monoclinic Rb₅SnP₃ (space group P2₁/c), temperature: 300 by r2SCAN+rVV10 → lattice thermal conductivity κL in the c direction at 300 K from the phonon BTE with the r2SCAN functional 0.39 W/m·K